First-principles data

r2SCAN+rVV10 gives Fm-3m PaAs(100) on C2/m AlNbO4(001) (remark: this method failed a lab check: work of separation) a work of separation (WoS) of 1.06 J m⁻². r2SCAN+U gives MnTiO3 (Cmcm) (at 300 K) a Λ_median of heat-carrying phonons of 39 nm, a median group velocity vg of the heat carriers of 4.1 km/s and a median relaxation time τ of the heat carriers of 10 ps. r2SCAN+DMFT at 600 K, paramagnetic predicts that Mo(N3)3 (No. 221) (double counting: following, bands: r2scan, kelvin: 600) has an energy gap from paramagnetic DMFT of 0.0 eV. r2SCAN+rVV10 shifted to the HSE06 gap gives C12H12O7 (No. 2) a direct optical absorption onset E_onset at 1 μm⁻¹ of 4.13 eV, a calculated absorption onset energy minus bandgap of 0.00 eV, a direct optical absorption onset E_onset at 10 μm⁻¹ of 4.15 eV, a direct contribution to the absorption coefficient at 589 nm of 0.00 per μm and a η_max of an ideal 0.5 μm thick solar cell (direct transitions only) of 0.0 %. r2SCAN+rVV10 with HSE06 band edges gives a Sn_Sb center in GeSb2Te4 (No. 160) (3a site, fractional coordinates 0, 0, 0.48, growth limit where the defect forms most readily) (remark: Its formation energy is below zero at every Fermi level, so either the crystal takes up this defect in bulk, or a competing phase that would limit it isn't listed) a formation energy with the Fermi level at midgap of -0.32 eV. r2SCAN meta-GGA gives CaLaRh2Ga4 (Amm2) a density of states at the Fermi level of 0.45 per eV per atom. r2SCAN meta-GGA predicts that Ca2Ti2O5Se2 (No. 12) has an energy above the hull (EAH) of 102 meV/atom, a cohesive energy of 5.78 eV per atom and a density of 3.89 g/cc. DFT (PBEsol) gives Cs2NaRhI4Br2 (C2/m) a cell volume per atom of 38 Å3/atom. r2SCAN meta-GGA gives La2PdScO6 (No. 12) a La-site Vzz of -14.3 ×10²¹ V/m², an electric field gradient asymmetry η at the lanthanum nucleus of 0.72, an absolute value of the nuclear quadrupole coupling constant of lanthanum of 71.1 MHz, a highest La NQR frequency of 14.4 MHz, a Sc-site Vzz of 1.67 ×10²¹ V/m² and an electric field gradient asymmetry η at the scandium nucleus of 0.93. r2SCAN+U predicts that Co2FeV3(PO4)6 (No. 1) has a calculated bandgap of 0.3 eV. optB86b-vdW gives Ag4SiGeS6 (No. 8) (remark: doubtful: it includes the strain energy of another functional's geometry) a heat of formation of -0.3 eV per atom. r2SCAN meta-GGA gives Li2MgSnCl6 (No. 146) a calculated direct gap Eg^dir of 3.94 eV and a calculated fundamental gap including spin–orbit effects of 3.85 eV.